Cs5P5Se12 [P-4]; BEEF-vdW; volume of the unit cell (44 atoms) 1620 Å³
In$_{4}$Te$_{3}$ [R$\bar{3}$m, No. 166]; PET-OMAD-S (machine-learned potential); volume of the unit cell (hexagonal axes, 21 atoms) 612.5 Å³
RuW$_{3}$Ni$_{2}$Co$_{2}$Al$_{8}$ [Fmmm, No. 69]; MACE-MPA-0 (machine-learned potential) (remark: doubtful: it relaxed to a cell whose proportions differ from the given one's by over 8%); cell volume V 849.8 Å³; number of formula units Z 4; volume per atom 13.28 Å³
Rb$_{2}$OsNbO$_{6}$ [R$\bar{3}$m, No. 166]; DFT (r2SCAN); volume of the unit cell (hexagonal axes) 855.0 Å³; number of formula units Z 6
AuSnSb [F$\bar{4}$3m, No. 216]; PET-OMAD-S (machine-learned potential); conventional cell volume 305.4 Å³; number of atoms in the cell 12
CdHg2MgSSe3 [Pm]; DFT (PBEsol); cell volume 216.3 Å³; number of formula units Z 1
Rb2Li2SSe [P4mm]; DFT (r2SCAN); conventional cell volume 149.8 Å³; number of formula units Z 1; volume per atom 24.97 Å³
GaB$_{2}$N$_{3}$ [R32, No. 155]; r²SCAN+D3(BJ); unit-cell volume (hexagonal axes) 387.6 Å³; number of atoms in the cell 36; volume per atom 10.77 Å³
Al$_{3}$B$_{2}$P$_{5}$ [Imm2, No. 44]; r²SCAN+rVV10; conventional cell volume 332.1 Å³; number of formula units Z 2; volume per atom 16.61 Å³
Sc4NiPd2Zn [R-3m]; DFT (r2SCAN); cell volume V (hexagonal axes) 419.8 Å³; number of atoms in the cell 24
LiBaBr3 [Ama2]; r²SCAN+rVV10; cell volume (20 atoms) 575.6 Å³; volume per atom 28.78 Å³
Ce4ReBr5 [C2/m]; r²SCAN+U; unit cell volume 694.0 Å³; number of formula units Z 2
BeZn4S5 [I-4m2]; PET-OMAD-S (machine-learned potential); conventional cell volume 362.9 Å³; number of formula units Z 2
SnGe [I$\bar{4}$m2, No. 119]; DFT-LDA; volume of the conventional unit cell (4 atoms) 88.07 Å³
AgBiP2S6 [P-1]; B3LYP (remark: it relaxed far from the starting structure); cell volume V 804.6 Å³; number of formula units Z 2; volume per atom 40.23 Å³
In$_{5}$BN$_{5}$As [Cm, No. 8]; DFT (PBEsol) (remark: doubtful: the cells may differ in a second way, such as a distortion that only some of them made, so their differences needn't come from the stated change); unit cell volume (Z = 2) 392.0 Å³
YGa2AlN4 [Cm]; DFT (PBE); volume of the conventional unit cell 209.0 Å³; number of atoms in the cell 16; volume per atom 13.06 Å³
W2MoS6 [P63/mcm]; r²SCAN+rVV10; cell volume V (18 atoms) 329.4 Å³; volume per atom 18.30 Å³
YAuGa [P6$_{3}$/mmc, No. 194]; hybrid DFT (HSE06); volume of the conventional unit cell (6 atoms) 125.4 Å³
Sr$_{3}$Ga$_{2}$GeSi [Imm2, No. 44]; DFT (r2SCAN); unit cell volume 380.7 Å³; number of atoms in the cell 14
Ga$_{5}$PAsSb$_{3}$ [R3m, No. 160]; PBE+D3(BJ); volume of the unit cell (hexagonal axes) 783.3 Å³; number of formula units Z 3
Sr$_{4}$Al$_{5}$Zn [Amm2, No. 38]; DFT (PBEsol) (remark: doubtful: it relaxed to a cell whose proportions differ from the given one's by over 8%); conventional cell volume (Z = 2) 555.6 Å³
MgAlSi [Pnma, No. 62]; DFT (r2SCAN); conventional cell volume (12 atoms) 209.3 Å³; volume per atom 17.44 Å³
Mg$_{2}$Zn$_{4}$Se$_{5}$Te [P3, No. 143]; DFT (r2SCAN); conventional cell volume (Z = 1) 298.6 Å³; volume per atom 24.88 Å³
Mn2Al [I4/mcm]; hybrid DFT (HSE06) (remark: not the ground state; doubtful); volume of the unit cell 148.0 Å³; number of atoms in the cell 12; volume per atom 12.34 Å³
Ba$_{2}$CuO$_{2}$Br [R3m, No. 160]; r²SCAN+rVV10; unit cell volume (hexagonal axes, Z = 3) 453.8 Å³
monoclinic Bi2SSeTe [P21/m]; r²SCAN+D3(BJ); volume of the conventional unit cell 305.6 Å³; number of atoms in the cell 10; volume per atom 30.56 Å³
ZrTiGe [I4/mmm, No. 139]; DFT-LDA; cell volume 204.8 Å³; number of atoms in the cell 12
BaSrHfZrO6 [P4/nmm]; MACE-MPA-0+D3(BJ) (machine-learned potential); unit cell volume 291.4 Å³; number of formula units Z 2
Ag$_{2}$GeTe$_{2}$S [Cmc2$_{1}$, No. 36]; r²SCAN+rVV10; unit cell volume 657.4 Å³; number of atoms in the cell 24; volume per atom 27.39 Å³
GeSn$_{5}$ [P3m1, No. 156]; DFT (PBEsol); unit cell volume 196.8 Å³; number of atoms in the cell 6; volume per atom 32.79 Å³
ScAuPb5 [P4/mmm]; DFT (PBEsol); unit cell volume (Z = 1) 191.5 Å³